{"compound": "SnGe2Te3", "space_group": "P3m1", "method": "r²SCAN+rVV10", "volume of the conventional unit cell (Z = 1) [Å³]": 172.3, "volume per atom [Å³]": 28.71}
{"compound": "CaFeMnGe2", "space_group": "I-4m2", "method": "PET-OMat-S (machine-learned potential)", "unit cell volume [Å³]": 171.3, "number of atoms in the cell": 10, "volume per atom [Å³]": 17.13}